First-principles data

Ga₃AgCa₃Si₂ (space group P6̄2m) / r2SCAN meta-GGA / nearest neighbours (Ga–Si): 2.66 Å / nearest neighbours (Ag–Ga): 2.80 Å / nearest neighbours (Ca–Ag): 2.95 Å